Compound; Space group; Theory; Result
CuCrS2; #156; r2SCAN meta-GGA; "electron mass (in the ab plane) 1.8 m_e; electron mass (along c) 3.6 m_e"
ZnSeO3; Pnma; r2SCAN meta-GGA; "electron mass (along b) 0.70 m_e; electron mass (along a) 0.80 m_e; electron mass (along c) 1.1 m_e"
ScAs3O9; Cc; r2SCAN meta-GGA; "electron mass (along [10−1]) 0.62 m_e; electron mass (along b) 0.63 m_e; electron mass (at 22° from [101]) 0.74 m_e"
Cs2EuF5; #12; r2SCAN meta-GGA; electron mass (along b) 14 m_e
BiCuOS; #129; r2SCAN meta-GGA; "electron mass (in the ab plane) 0.26 m_e; electron mass (along c) 1.2 m_e"
Sr2InRuO6; P21/c; r2SCAN meta-GGA; "electron mass (at 11° from the normal to the ab plane) 2.5 m_e; electron mass (along b) 4.7 m_e; electron mass (at 11° from a) 4.8 m_e"
Cs2InAs; #38; r2SCAN+rVV10; "electron mass (along a) 0.52 m_e; electron mass (along b) 1.5 m_e; electron mass (along c) 2.6 m_e"
La2ZnTi3O10; #119; r2SCAN meta-GGA; electron mass (in the ab plane) 0.44 m_e
SrCu2S2; Pnma; r2SCAN meta-GGA; "electron mass (along b) 0.22 m_e; electron mass (along c) 0.32 m_e; electron mass (along a) 0.44 m_e"
InP4N7; Pmn21; r2SCAN meta-GGA; "electron mass (along b) 0.75 m_e; electron mass (along a) 0.75 m_e; electron mass (along c) 1.7 m_e"
Cs2Zn3O4; #72; r2SCAN meta-GGA; "electron mass (along a) 0.37 m_e; electron mass (along c) 0.38 m_e; electron mass (along b) 0.39 m_e"
C16H20N2O; #5; r2SCAN+rVV10; "electron mass (along b) 0.94 m_e; electron mass (at 3° from a) 41 m_e"
wurtzite BeTe; P63mc; r2SCAN meta-GGA; "electron mass (in the ab plane) 0.27 m_e; electron mass (along c) 1.3 m_e"
Hf2Pd2GaBi; #122; r2SCAN meta-GGA; "electron mass (in the ab plane) 0.42 m_e; electron mass (along c) 1.4 m_e"
InHfNbO6; #163; r2SCAN meta-GGA; "electron mass (in the ab plane) 0.91 m_e; electron mass (along c) 1.2 m_e"
CaZnF4; #14; r2SCAN meta-GGA; "electron mass (at 18° from the normal to the bc plane) 0.55 m_e; electron mass (along b) 0.56 m_e; electron mass (at 18° from c) 0.57 m_e"
K5SnAs3; #14; r2SCAN+rVV10; "electron mass (along b) 0.19 m_e; electron mass (at 16° from [10−1]) 0.20 m_e; electron mass (at 23° from [101]) 0.24 m_e"
C16H12Ag2N8; #2; r2SCAN+rVV10; "electron mass (at 7° from [1−10]) 4.6 m_e; electron mass (at 18° from [110]) 9.2 m_e; electron mass (at 10° from c) 26 m_e"
Na3Mg2SbS6; #12; r2SCAN meta-GGA; "electron mass (at 8° from the normal to the bc plane) 0.72 m_e; electron mass (along b) 1.1 m_e; electron mass (at 8° from c) 2.1 m_e"
TlCoNbSe3; #11; r2SCAN meta-GGA; "electron mass (along b) 0.35 m_e; electron mass (at 10° from the normal to the bc plane) 1.9 m_e; electron mass (at 10° from c) 4.1 m_e"
YInV2O8; I-4m2; r2SCAN meta-GGA; "electron mass (in the ab plane) 2.9 m_e; electron mass (along c) 1.4 m_e"
Zn4TeSe2S; #121; r2SCAN meta-GGA; "electron mass (in the ab plane) 0.15 m_e; electron mass (along c) 0.14 m_e"
Na2BeH4; Pnma; r2SCAN meta-GGA; "electron mass (along a) 0.55 m_e; electron mass (along c) 0.59 m_e; electron mass (along b) 0.81 m_e"
KLu(SO4)2; R-3; r2SCAN meta-GGA; "electron mass (in the ab plane) 0.51 m_e; electron mass (along c) 0.53 m_e"